HfTaNb2S8 (C2/m), (100) in-plane biaxial strain of +2% by r²SCAN+D3(BJ) => distance from sulfur to the furthest atom in its first coordination sphere 2.570 Å, εzz (z normal to the (100) plane) -0.974 %